Computed values

r²SCAN gives Ba2SrB6O12 in R-3c an isochoric heat capacity (50 K) of 80 J/(mol K), an isochoric heat capacity (100 K) of 162 J/(mol K), an isochoric heat capacity (200 K) of 252 J/(mol K), an isochoric heat capacity (298 K) of 317 J/(mol K), an isochoric heat capacity (600 K) of 428 J/(mol K) and an isochoric heat capacity (1000 K) of 481 J/(mol K).
r²SCAN predicts that K2Al2Sb2O7 in P-3m1 has an isochoric heat capacity (50 K) of 68 J/(mol K), an isochoric heat capacity (100 K) of 131 J/(mol K), an isochoric heat capacity (200 K) of 203 J/(mol K), an isochoric heat capacity (298 K) of 246 J/(mol K), an isochoric heat capacity (600 K) of 298 J/(mol K) and an isochoric heat capacity (1000 K) of 313 J/(mol K).
r²SCAN predicts that HgCd4O5 in C2/m has an isochoric heat capacity (50 K) of 63 J/(mol K), an isochoric heat capacity (100 K) of 133 J/(mol K), an isochoric heat capacity (200 K) of 201 J/(mol K), an isochoric heat capacity (298 K) of 225 J/(mol K), an isochoric heat capacity (600 K) of 243 J/(mol K) and an isochoric heat capacity (1000 K) of 247 J/(mol K).
r²SCAN+U predicts that YCu3V4O12 in C2/m has an isochoric heat capacity (50 K) of 42 J/(mol K), an isochoric heat capacity (100 K) of 142 J/(mol K), an isochoric heat capacity (200 K) of 306 J/(mol K), an isochoric heat capacity (298 K) of 390 J/(mol K), an isochoric heat capacity (600 K) of 466 J/(mol K) and an isochoric heat capacity (1000 K) of 486 J/(mol K).
r²SCAN+rVV10 gives YPSe₂S₂ in P-1 an isochoric heat capacity (50 K) of 41.4 J/(mol K), an isochoric heat capacity (100 K) of 82.8 J/(mol K), an isochoric heat capacity (200 K) of 118.8 J/(mol K), an isochoric heat capacity (298 K) of 133.2 J/(mol K), an isochoric heat capacity (600 K) of 144.6 J/(mol K) and an isochoric heat capacity (1000 K) of 147.6 J/(mol K).
r²SCAN predicts that AlRhF₆ in R-3 has an isochoric heat capacity (50 K) of 16.0 J/(mol K), an isochoric heat capacity (100 K) of 56.8 J/(mol K), an isochoric heat capacity (200 K) of 120.0 J/(mol K), an isochoric heat capacity (298 K) of 152.8 J/(mol K), an isochoric heat capacity (600 K) of 185.6 J/(mol K) and an isochoric heat capacity (1000 K) of 194.4 J/(mol K).
r²SCAN gives MgZnSnO₄ in Imma an isochoric heat capacity (50 K) of 14.7 J/(mol K), an isochoric heat capacity (100 K) of 45.5 J/(mol K), an isochoric heat capacity (200 K) of 101.5 J/(mol K), an isochoric heat capacity (298 K) of 132.3 J/(mol K), an isochoric heat capacity (600 K) of 161.7 J/(mol K) and an isochoric heat capacity (1000 K) of 170.1 J/(mol K).
r²SCAN+rVV10 gives Ba₂Ge₂Se₅ in Pnma an isochoric heat capacity (50 K) of 104.4 J/(mol K), an isochoric heat capacity (100 K) of 169.2 J/(mol K), an isochoric heat capacity (200 K) of 206.1 J/(mol K), an isochoric heat capacity (298 K) of 216.0 J/(mol K), an isochoric heat capacity (600 K) of 222.3 J/(mol K) and an isochoric heat capacity (1000 K) of 224.1 J/(mol K).
r²SCAN gives LiNbO₂ in R3m an isochoric heat capacity (50 K) of 3.6 J/(mol K), an isochoric heat capacity (100 K) of 19.2 J/(mol K), an isochoric heat capacity (200 K) of 54.8 J/(mol K), an isochoric heat capacity (298 K) of 74.0 J/(mol K), an isochoric heat capacity (600 K) of 92.0 J/(mol K) and an isochoric heat capacity (1000 K) of 96.8 J/(mol K).
r²SCAN+rVV10 gives Cu₂CdSiTe₂Se₂ in Fmm2 an isochoric heat capacity (50 K) of 78.4 J/(mol K), an isochoric heat capacity (100 K) of 136.8 J/(mol K), an isochoric heat capacity (200 K) of 176.8 J/(mol K), an isochoric heat capacity (298 K) of 188.0 J/(mol K), an isochoric heat capacity (600 K) of 196.8 J/(mol K) and an isochoric heat capacity (1000 K) of 198.4 J/(mol K).
r²SCAN gives Co₂TiGa in Fm-3m an isochoric heat capacity (50 K) of 12.0 J/(mol K), an isochoric heat capacity (100 K) of 48.0 J/(mol K), an isochoric heat capacity (200 K) of 81.2 J/(mol K), an isochoric heat capacity (298 K) of 90.8 J/(mol K), an isochoric heat capacity (600 K) of 97.2 J/(mol K) and an isochoric heat capacity (1000 K) of 98.8 J/(mol K).
r²SCAN predicts that Li2SiF6 in P321 has an isochoric heat capacity (50 K) of 19.8 J/(mol K), an isochoric heat capacity (100 K) of 60.3 J/(mol K), an isochoric heat capacity (200 K) of 129.6 J/(mol K), an isochoric heat capacity (298 K) of 167.4 J/(mol K), an isochoric heat capacity (600 K) of 206.1 J/(mol K) and an isochoric heat capacity (1000 K) of 217.8 J/(mol K).
r²SCAN predicts that B2 FeCo in Pm-3m has an isochoric heat capacity (50 K) of 4.4 J/(mol K), an isochoric heat capacity (100 K) of 21.6 J/(mol K), an isochoric heat capacity (200 K) of 39.4 J/(mol K), an isochoric heat capacity (298 K) of 44.8 J/(mol K), an isochoric heat capacity (600 K) of 48.6 J/(mol K) and an isochoric heat capacity (1000 K) of 49.4 J/(mol K).
r²SCAN predicts that SrCdB₂O₅ in C2/c has an isochoric heat capacity (50 K) of 29.7 J/(mol K), an isochoric heat capacity (100 K) of 72.0 J/(mol K), an isochoric heat capacity (200 K) of 119.7 J/(mol K), an isochoric heat capacity (298 K) of 147.6 J/(mol K), an isochoric heat capacity (600 K) of 191.7 J/(mol K) and an isochoric heat capacity (1000 K) of 210.6 J/(mol K).
r²SCAN+rVV10 gives InAsS4 in I-4 an isochoric heat capacity (50 K) of 44.4 J/(mol K), an isochoric heat capacity (100 K) of 79.8 J/(mol K), an isochoric heat capacity (200 K) of 118.8 J/(mol K), an isochoric heat capacity (298 K) of 133.2 J/(mol K), an isochoric heat capacity (600 K) of 145.2 J/(mol K) and an isochoric heat capacity (1000 K) of 148.2 J/(mol K).
r²SCAN+rVV10 gives SbBO₃ in Cc an isochoric heat capacity (50 K) of 21.0 J/(mol K), an isochoric heat capacity (100 K) of 41.0 J/(mol K), an isochoric heat capacity (200 K) of 66.0 J/(mol K), an isochoric heat capacity (298 K) of 82.0 J/(mol K), an isochoric heat capacity (600 K) of 106.5 J/(mol K) and an isochoric heat capacity (1000 K) of 117.0 J/(mol K).
r²SCAN+U predicts that Ba₂LaFeO₆ in Fm-3m has an isochoric heat capacity (50 K) of 53 J/(mol K), an isochoric heat capacity (100 K) of 111 J/(mol K), an isochoric heat capacity (200 K) of 178 J/(mol K), an isochoric heat capacity (298 K) of 209 J/(mol K), an isochoric heat capacity (600 K) of 238 J/(mol K) and an isochoric heat capacity (1000 K) of 245 J/(mol K).
r²SCAN predicts that Li₁₆Nb₂ON₈ in R-3 has an isochoric heat capacity (50 K) of 24 J/(mol K), an isochoric heat capacity (100 K) of 122 J/(mol K), an isochoric heat capacity (200 K) of 343 J/(mol K), an isochoric heat capacity (298 K) of 475 J/(mol K), an isochoric heat capacity (600 K) of 613 J/(mol K) and an isochoric heat capacity (1000 K) of 651 J/(mol K).
r²SCAN+rVV10 predicts that CaHI in P4/nmm has an isochoric heat capacity (50 K) of 22.8 J/(mol K), an isochoric heat capacity (100 K) of 38.1 J/(mol K), an isochoric heat capacity (200 K) of 48.0 J/(mol K), an isochoric heat capacity (298 K) of 54.6 J/(mol K), an isochoric heat capacity (600 K) of 66.6 J/(mol K) and an isochoric heat capacity (1000 K) of 71.4 J/(mol K).
r²SCAN predicts that Sn3O4 in P42/mbc has an isochoric heat capacity (50 K) of 33.6 J/(mol K), an isochoric heat capacity (100 K) of 70.7 J/(mol K), an isochoric heat capacity (200 K) of 118.3 J/(mol K), an isochoric heat capacity (298 K) of 142.1 J/(mol K), an isochoric heat capacity (600 K) of 165.2 J/(mol K) and an isochoric heat capacity (1000 K) of 170.8 J/(mol K).
r²SCAN gives LaScGe in I4/mmm an isochoric heat capacity (50 K) of 28.5 J/(mol K), an isochoric heat capacity (100 K) of 55.2 J/(mol K), an isochoric heat capacity (200 K) of 69.0 J/(mol K), an isochoric heat capacity (298 K) of 72.0 J/(mol K), an isochoric heat capacity (600 K) of 74.1 J/(mol K) and an isochoric heat capacity (1000 K) of 74.7 J/(mol K).
r²SCAN+U predicts that CoMnV₄O₁₂ in P1 has an isochoric heat capacity (50 K) of 58 J/(mol K), an isochoric heat capacity (100 K) of 151 J/(mol K), an isochoric heat capacity (200 K) of 268 J/(mol K), an isochoric heat capacity (298 K) of 329 J/(mol K), an isochoric heat capacity (600 K) of 407 J/(mol K) and an isochoric heat capacity (1000 K) of 432 J/(mol K).
r²SCAN+U predicts that NiV₂O₆ in C2/m has an isochoric heat capacity (50 K) of 19.8 J/(mol K), an isochoric heat capacity (100 K) of 64.8 J/(mol K), an isochoric heat capacity (200 K) of 127.8 J/(mol K), an isochoric heat capacity (298 K) of 162.0 J/(mol K), an isochoric heat capacity (600 K) of 202.5 J/(mol K) and an isochoric heat capacity (1000 K) of 216.0 J/(mol K).
r²SCAN+rVV10 predicts that SrCa3Te4 in Cmmm has an isochoric heat capacity (50 K) of 89.6 J/(mol K), an isochoric heat capacity (100 K) of 155.2 J/(mol K), an isochoric heat capacity (200 K) of 186.4 J/(mol K), an isochoric heat capacity (298 K) of 193.6 J/(mol K), an isochoric heat capacity (600 K) of 198.4 J/(mol K) and an isochoric heat capacity (1000 K) of 199.2 J/(mol K).